At the r2SCAN+U level, Mg2Co3O8 (space group P-1) shows a volume of the conventional unit cell (Z = 1) of 125.8 Å³ and a volume per atom of 9.680 Å³.
According to DFT-PBEsol, BTa2 (space group Pbcn, #60) has a volume of the conventional unit cell (12 atoms) of 174.5 Å³.
At the DFT-PBEsol level, Cu2Ga2ScZr (space group P-6m2, #187) shows a volume of the conventional unit cell (6 atoms) of 96.66 Å³.
At the r2SCAN+rVV10 level, AsCd2I3Rb2 (space group P-4m2, #115) shows a volume of the conventional unit cell of 301.4 Å³ and a number of atoms in the cell of 8.
At the DFT (LDA) level, InGaSTe (space group Fmmm) (remark: doubtful: the k-mesh, or the interpolation on it, may be too coarse) shows a volume of the conventional unit cell (32 atoms) of 799.5 Å³ and a volume per atom of 24.98 Å³.
At the DFT-PBEsol level, NbO2 (space group C2/m, #12) shows a volume of the conventional unit cell of 319.2 Å³, a number of atoms in the cell of 24 and a volume per atom of 13.30 Å³.
According to DFT-r2SCAN, B4GaMg (space group P6/mmm, #191) has a volume of the conventional unit cell of 55.72 Å³, a number of formula units Z of 1 and a volume per atom of 9.287 Å³.
At the PET-OMat-S (machine-learned potential) level, Co2Ni2PtRh3 (space group Cm, #8) shows a volume of the conventional unit cell of 204.4 Å³ and a number of formula units Z of 2.
According to DFT-PBE, Mg2SbBr (space group R-3m) has a volume of the conventional unit cell (hexagonal axes) of 326.1 Å³ and a number of atoms in the cell of 12.
According to PBEsol+D3, AlCuMg2Se4 (space group I-42m, #121) has a volume of the conventional unit cell of 375.6 Å³ and a number of atoms in the cell of 16.
At the GFN1-xTB (tight binding) level, 1T-PtS2 (space group P-3m1) (remark: doubtful: it relaxed to a cell whose proportions differ from the given one's by over 8%) shows a volume of the conventional unit cell (3 atoms) of 48.34 Å³.
At the CHGNet 0.3.0 (machine-learned potential) level, Cd2SSe (space group P-4m2, #115) shows a volume of the conventional unit cell (4 atoms) of 111.8 Å³.
At the r2SCAN+rVV10 level, FrHPt (space group Cmcm, #63) shows a volume of the conventional unit cell of 315.9 Å³, a number of formula units Z of 4 and a volume per atom of 26.32 Å³.
At the DFT-r2SCAN level, CuIr2Y2 (space group Immm, #71) shows a volume of the conventional unit cell of 195.0 Å³ and a number of formula units Z of 2.
At the DFT-PBEsol level, TiCoNi2Si4 (space group Pm) shows a volume of the conventional unit cell (Z = 1) of 100.1 Å³.
According to DFT-r2SCAN, Be2FO4P (space group P21, #4) has a volume of the conventional unit cell of 162.7 Å³, a number of atoms in the cell of 16 and a volume per atom of 10.17 Å³.
According to SevenNet-0 (machine-learned potential), α-O7V2Zn2 (space group C2/c, #15) has a volume of the conventional unit cell of 620.4 Å³ and a number of formula units Z of 4.
According to rVV10, BrCdI3Zn (space group P1, #1) has a volume of the conventional unit cell (6 atoms) of 227.1 Å³.
According to DFT-r2SCAN, GaAlN2 (space group R3m) has a volume of the conventional unit cell (hexagonal axes, 12 atoms) of 130.8 Å³.
At the DFT-r2SCAN level, Fe15P64Ru (space group C2, #5) shows a volume of the conventional unit cell of 2269 Å³ and a number of atoms in the cell of 160.
At the DFT-r2SCAN level, CsRbS (space group R-3m, #166) shows a volume of the conventional unit cell (hexagonal axes) of 761.9 Å³ and a number of formula units Z of 6.
At the r2SCAN+rVV10 level, La6FeBi2 (space group Fm-3m) shows a volume of the conventional unit cell (36 atoms) of 1102 Å³ and a volume per atom of 30.62 Å³.
According to DFT-PBEsol, O2W (space group Fddd, #70) has a volume of the conventional unit cell of 256.3 Å³ and a number of atoms in the cell of 24.
At the MS1 level, BiSc2Se (space group R3m, #160) shows a volume of the conventional unit cell (hexagonal axes) of 285.5 Å³ and a number of formula units Z of 3.